DFT results

1. Cr5NiRh6 (Immm): r²SCAN cohesive energy 4.69 eV/atom, states at Fermi level 0.78 per eV per atom, unenhanced Sommerfeld coefficient 22.1 mJ/(mol K²), density 9.74 g/cm³
2. HfMg2O4 (C2/m): r²SCAN volume at 300 K 12.90 Å³/atom, density at 300 K 5.35 g/cm³, static bulk modulus 141 GPa, bulk modulus at 0 K 137 GPa, bulk modulus at 300 K 136 GPa, heat capacity at constant pressure at 300 K 131.6 J/(mol K)